DFT results

CaRh2GaSi in I4mm by GGA-PBEsol => volume of the unit cell 170.6 Å³, number of formula units Z 2
tin thiohypodiphosphate in #15 by r²SCAN+rVV10 => volume of the unit cell 995.6 Å³, number of atoms in the cell 40, volume per atom 24.89 Å³
NiCuBe2 in Fm-3m by GGA-PBE => volume of the unit cell (Z = 4) 149.6 Å³
cesium oxide in #205 by GGA-PBE => volume of the unit cell 394.6 Å³, number of formula units Z 4
PtGe in P63/mmc by r²SCAN => volume of the unit cell (Z = 2) 68.50 Å³
Ga4O in #215 by LDA => volume of the unit cell 81.86 Å³, number of atoms in the cell 5
lutetium oxychloride in #129 by HSE => volume of the unit cell (6 atoms) 112.6 Å³, volume per atom 18.77 Å³
Cs3PuO4(OH)2·H2O in P21/c by r²SCAN+U => volume of the unit cell 988.2 Å³, number of atoms in the cell 60
Sc2TiAs3 in #139 by SevenNet-0 (machine-learned potential) => volume of the unit cell (Z = 2) 232.5 Å³
NaCa4Ta3O12 in #229 by r²SCAN+rVV10 => volume of the unit cell 512.2 Å³, number of formula units Z 2
C12H23NO4 in #9 by r²SCAN+rVV10 => volume of the unit cell (160 atoms) 1267 Å³
RbCoMn3O8 in #8 by r²SCAN+rVV10 => volume of the unit cell (26 atoms) 268.6 Å³, volume per atom 10.33 Å³
Mo2Cr3Fe in R-3m by r²SCAN (remark: doubtful: a missing or small moment may come from starting with too little spin, or none) => volume of the unit cell (hexagonal axes) 225.9 Å³, number of formula units Z 3
As5P3 in #156 by LDA (remark: doubtful: it relaxed to a cell whose proportions differ from the given one's by over 8%) => volume of the unit cell 166.2 Å³, number of atoms in the cell 8, volume per atom 20.78 Å³
Al3BN4 in P-43m by LDA => volume of the unit cell 72.18 Å³, number of formula units Z 1
Ag8Ga7AlTe8S8 in #1 by HSEsol => volume of the unit cell 798.7 Å³, number of formula units Z 1
wurtzite cadmium oxide by PET-OMAD-S (machine-learned potential) => volume of the unit cell 64.72 Å³, number of atoms in the cell 4
CaCu5-type SrPt5 by GGA-PBE => volume of the unit cell (Z = 1) 114.7 Å³
ordered W0.5Mo0.5O3 in #35 by GGA-PBEsol => volume of the unit cell (32 atoms) 445.2 Å³
GeSi4As in #166 by r²SCAN+D4 => volume of the unit cell (hexagonal axes) 740.2 Å³, number of formula units Z 6
Cu3Ag in #139 by GGA-PBEsol => volume of the unit cell 101.7 Å³, number of formula units Z 2
Ga4TeSe3 in P3m1 by r²SCAN+rVV10 => volume of the unit cell 208.2 Å³, number of formula units Z 1
Fe4Ir2GaSn in #115 by HSE => volume of the unit cell (8 atoms) 113.8 Å³, volume per atom 14.23 Å³
body-centered cubic rubidium by PET-OMAD-S (machine-learned potential) => volume of the unit cell 168.9 Å³, number of atoms in the cell 2
MoCu in #51 by TM => volume of the unit cell (Z = 2) 54.04 Å³, volume per atom 13.51 Å³
Sc2Ru3Pt in #166 by r²SCAN => volume of the unit cell (hexagonal axes, Z = 3) 295.9 Å³
PdCrTeO6 in #102 by r²SCAN => volume of the unit cell (18 atoms) 196.7 Å³
Sn2BO3Cl in #150 by HSE => volume of the unit cell (Z = 1) 129.2 Å³
ErRhS3 in #62 by r²SCAN => volume of the unit cell 357.2 Å³, number of formula units Z 4, volume per atom 17.86 Å³
Cs2Se3 in #36 by MACE-MPA-0+D3(BJ) (machine-learned potential) (remark: doubtful: it relaxed to a cell whose proportions differ from the given one's by over 8%) => volume of the unit cell 763.7 Å³, number of atoms in the cell 20, volume per atom 38.18 Å³
Pb2SnNb3O9 in #65 by r²SCAN => volume of the unit cell (Z = 2) 399.5 Å³
Te in Pm-3m by r²SCAN+rVV10 => volume of the unit cell (1 atom) 31.89 Å³